Computed values

ErPO4 [I41/amd], Hf on Er's site, in the growth that favours it most | r2SCAN with HSE06 band edges | formation energy E_f of the defect with charge +1 for a Fermi level at the top of the valence band: -3.81 eV | formation energy E_f of the defect with charge 0 for a Fermi level at the top of the valence band: 2.22 eV | formation energy E_f of the defect with charge -2 for a Fermi level at the top of the valence band: 16.18 eV | formation energy E_f of the defect with charge -3 for a Fermi level at the top of the valence band: 23.27 eV
antifluorite Mg2Ge [Fm-3m], As on Ge's site, in the growth that favours it most | r2SCAN with HSE06 band edges | formation energy E_f of the defect with charge +1 for a Fermi level at the top of the valence band: -0.27 eV | formation energy E_f of the defect with charge 0 for a Fermi level at the top of the valence band: 0.23 eV
Ca4AsPO [I4mm], interstitial H, in the growth that favours it most | r2SCAN with HSE06 band edges | formation energy E_f of the defect with charge +1 for a Fermi level at the top of the valence band: 0.22 eV | formation energy E_f of the defect with charge -1 for a Fermi level at the top of the valence band: 2.47 eV
AgGeSbO5 [C2/c, #15], N substituting for O (N_O), at (0.11, 0.2, 0.62), Wyckoff 8f, defect E_form minimized over allowed chemical potentials | r2SCAN with HSE06 band edges | formation energy E_f of the defect with charge -1 for a Fermi level at the top of the valence band: 5.17 eV
Tl3SbS3 [R3m, #160], missing Tl atom (v_Tl), at the defect's most favorable μ limit | r2SCAN+rVV10 with HSE06 band edges (remark: further charges may be stable) | formation energy E_f of the defect with charge -1 for a Fermi level at the top of the valence band: 1.42 eV
SbO2F [Cc, #9], Mo substituting for Sb (Mo_Sb), in equilibrium with the host's decomposition products | r2SCAN with HSE06 band edges (remark: further charges may be stable) | formation energy E_f of the defect with charge +1 for a Fermi level at the top of the valence band: -2.31 eV
LaV3O9 [P21/m], interstitial H, in the growth that favours it most | r2SCAN with HSE06 band edges | formation energy E_f of the defect with charge +1 for a Fermi level at the top of the valence band: -2.14 eV | formation energy E_f of the defect with charge 0 for a Fermi level at the top of the valence band: 0.30 eV
YAgSe2 [P212121], Sr on Ag's site, in the growth that favours it most | r2SCAN with HSE06 band edges | formation energy E_f of the defect with charge +1 for a Fermi level at the top of the valence band: 0.45 eV | formation energy E_f of the defect with charge 0 for a Fermi level at the top of the valence band: 2.46 eV
Ca3AlP3 [Pnma], Al vacancy, in the growth that favours it most | r2SCAN with HSE06 band edges (remark: further charges may be stable) | formation energy E_f of the defect with charge +3 for a Fermi level at the top of the valence band: 1.10 eV | formation energy E_f of the defect with charge +2 for a Fermi level at the top of the valence band: 1.50 eV | formation energy E_f of the defect with charge +1 for a Fermi level at the top of the valence band: 2.09 eV | formation energy E_f of the defect with charge 0 for a Fermi level at the top of the valence band: 2.94 eV | formation energy E_f of the defect with charge -1 for a Fermi level at the top of the valence band: 3.25 eV | formation energy E_f of the defect with charge -2 for a Fermi level at the top of the valence band: 3.83 eV
Sr4O(SeO3)Se2 [Pm, #6], Cl substituting for O (Cl_O), 1b position, fractional coordinates 0.67, 0.5, 0.33, optimal growth conditions for forming the defect | r2SCAN with HSE06 band edges | formation energy E_f of the defect with charge +1 for a Fermi level at the top of the valence band: -0.14 eV | formation energy E_f of the defect with charge -1 for a Fermi level at the top of the valence band: 4.13 eV
3C-SiC [F-43m], C on Si's site, in the growth that favours it most | r2SCAN with HSE06 band edges | formation energy E_f of the defect with charge 0 for a Fermi level at the top of the valence band: 3.31 eV
Ge₃SeS₂ [P2₁/m, monoclinic], Tb-for-Ge substitution, Wyckoff site 2e at 0.12, 0.25, 0.15, growth conditions giving the lowest defect formation energy | r2SCAN+rVV10 with HSE06 band edges | formation energy E_f of the defect with charge +1 for a Fermi level at the top of the valence band: 0.69 eV | formation energy E_f of the defect with charge -1 for a Fermi level at the top of the valence band: 2.21 eV
In6Se7 [P21/m, #11], S substituting for Se (S_Se), Wyckoff site 2e at 0.16, 0.25, 0.49, growth conditions giving the lowest defect formation energy | r2SCAN+rVV10 with HSE06 band edges | formation energy E_f of the defect with charge 0 for a Fermi level at the top of the valence band: 0.08 eV
Ba2Si5N8 [Pmn21], interstitial N, in the growth that favours it most | r2SCAN with HSE06 band edges | formation energy E_f of the defect with charge +1 for a Fermi level at the top of the valence band: 3.18 eV | formation energy E_f of the defect with charge 0 for a Fermi level at the top of the valence band: 4.21 eV | formation energy E_f of the defect with charge -1 for a Fermi level at the top of the valence band: 6.38 eV | formation energy E_f of the defect with charge -2 for a Fermi level at the top of the valence band: 10.18 eV | formation energy E_f of the defect with charge -3 for a Fermi level at the top of the valence band: 13.23 eV
LaZn3As3 [Pnma, #62], Zr substituting for La (Zr_La), at the defect's most favorable μ limit | r2SCAN with HSE06 band edges (remark: further charges may be stable) | formation energy E_f of the defect with charge +1 for a Fermi level at the top of the valence band: 1.40 eV | formation energy E_f of the defect with charge 0 for a Fermi level at the top of the valence band: 1.81 eV
CsSb(PO4)2 [P-3, #147], N substituting for O (N_O), 6g (0.06, 0.35, 0.37), in the defect's most favourable growth limit | r2SCAN with HSE06 band edges | formation energy E_f of the defect with charge +1 for a Fermi level at the top of the valence band: 3.14 eV | formation energy E_f of the defect with charge 0 for a Fermi level at the top of the valence band: 3.72 eV | formation energy E_f of the defect with charge -1 for a Fermi level at the top of the valence band: 6.31 eV
ScTiSbO6 [P-31c, #163], interstitial H atom (H_i), at the defect's most favorable μ limit | r2SCAN with HSE06 band edges (remark: further charges may be stable) | formation energy E_f of the defect with charge +1 for a Fermi level at the top of the valence band: -2.70 eV | formation energy E_f of the defect with charge 0 for a Fermi level at the top of the valence band: 1.01 eV
Ag6Mo10O33 [P-1], Ta on Mo's site, site 2i at 0.18 -0.0 0.68, in equilibrium with the phases into which the crystal would decompose | r2SCAN with HSE06 band edges (remark: further charges may be stable) | formation energy E_f of the defect with charge -1 for a Fermi level at the top of the valence band: 2.80 eV
K4Er3ScO8 [R-3m], Ho on Er's site, in the growth that favours it most | r2SCAN with HSE06 band edges | formation energy E_f of the defect with charge 0 for a Fermi level at the top of the valence band: 0.03 eV
Ca2AuSb [Fm-3m, #225], Te substituting for Sb (Te_Sb), at the defect's most favorable μ limit | r2SCAN+rVV10 with HSE06 band edges | formation energy E_f of the defect with charge +1 for a Fermi level at the top of the valence band: 0.91 eV | formation energy E_f of the defect with charge 0 for a Fermi level at the top of the valence band: 1.27 eV
ordered In0.5Ga1.5O3 [P-1, #2], missing O atom (v_O), Wyckoff 2i, x = 0.24, y = 0.32, z = 0.4, growth conditions giving the defect its lowest formation energy | r2SCAN with HSE06 band edges (remark: further charges may be stable) | formation energy E_f of the defect with charge +2 for a Fermi level at the top of the valence band: -3.89 eV | formation energy E_f of the defect with charge +1 for a Fermi level at the top of the valence band: -1.06 eV | formation energy E_f of the defect with charge 0 for a Fermi level at the top of the valence band: 1.31 eV
Rb2SrThS4 [P2/m], Th on Sr's site, in the growth that favours it most | r2SCAN+rVV10 with HSE06 band edges (remark: further charges may be stable) | formation energy E_f of the defect with charge +2 for a Fermi level at the top of the valence band: -5.18 eV | formation energy E_f of the defect with charge +1 for a Fermi level at the top of the valence band: -2.63 eV
Li4Ca2MgSi2N6 [C2/m, #12], Cu substituting for Mg (Cu_Mg), at the defect's most favorable μ limit | r2SCAN with HSE06 band edges | formation energy E_f of the defect with charge 0 for a Fermi level at the top of the valence band: 1.74 eV | formation energy E_f of the defect with charge -1 for a Fermi level at the top of the valence band: 4.23 eV
barium trisulfide [P-421m, #113], O substituting for S (O_S), Wyckoff site 4e at 0.18, 0.68, 0.48, growth conditions giving the lowest defect formation energy | r2SCAN+rVV10 with HSE06 band edges (remark: further charges may be stable) | formation energy E_f of the defect with charge +1 for a Fermi level at the top of the valence band: 0.75 eV | formation energy E_f of the defect with charge 0 for a Fermi level at the top of the valence band: 1.31 eV